First-principles data

Mn$_2$Fr$_2$BrCl$_5$ (space group Amm2, orthorhombic); PBEsol (remark: not the ground state); unit-cell volume (20 atoms) 583.9 Å³
Ag2Li2Cl3Br (space group Pmm2); PBE; unit-cell volume 166.5 Å³; number of formula units Z 1
Zr-Zn-Ag compound Zr$_6$ZnAg (space group Pm-3, cubic); r²SCAN+SOC; unit-cell volume 167.9 Å³; number of formula units Z 1
EuPo (space group Fm-3m, cubic); r2SCAN; unit-cell volume (8 atoms) 301.5 Å³; volume per atom 37.69 Å³